Computed values

formula  symmetry  system  theory  result
YAgZnAl₂  I4mm  cell parameters taken from YCuZnAl₂  GGA-PBEsol  lowest optical phonon at the zone centre (negative if imaginary) 104.3 cm⁻¹
LiTlZrCl₆  P3̄1c  -  r2SCAN+rVV10  electron mass (in the ab plane) 2.5 m_e; electron mass (along c) 1.5 m_e
Pd₁₅PtZn₄  P4/mmm  -  r²SCAN  permittivity at 633 nm (ε1) -12; permittivity at 633 nm (ε2) 17
PbFCl-type NdSF(001) deposited on cubic Ar(100)  -  -  r2SCAN+rVV10  work of separation 0.135 J/m²; shortest distance across 3.50 Å; interface dipole 0.662 eV
UPtAl  P6̄2m  -  r²SCAN  states at the Fermi level 0.57 per eV per atom
TlEuBr₃  Cmcm  -  r2SCAN+rVV10 shifted to the HSE06 gap  refractive index at long wavelengths 1.92; electronic permittivity 3.68; refractive index at 589 nm 1.98; birefringence at long wavelengths 0.044; birefringence at 589 nm 0.065; onset of direct absorption at 1 per μm 2.76 eV
Ba₂Co(OH)₆  P2₁/c  -  r2SCAN+U  formation energy -1.74 eV/atom
La₃TaS₇  P6₃  -  HSE  calculated least direct gap 2.40 eV
Au₅In  R32  -  r²SCAN  electrons per atom (filled shells, Au 5d) 9.7; band centre from the Fermi level (filled shells, Au 5d) -4.53 eV; electrons per atom (filled shells, In 5s) 1.3; band centre from the Fermi level (filled shells, In 5s) -6.25 eV; electrons per atom (filled shells, In 5p) 2.5; band centre from the Fermi level (filled shells, In 5p) -4.25 eV
CrVO₃  C2  -  HSE  calculated band gap 2.82 eV
Ba2SF2  P-3m1  -  r²SCAN  formation energy -3.48 eV/atom
I41/amd YSi2(001) on Pm-3m VRh3(100)  -  -  r2SCAN+rVV10  work of separation 5.91 J/m²; shortest distance across 2.32 Å; contact potential -0.0408 eV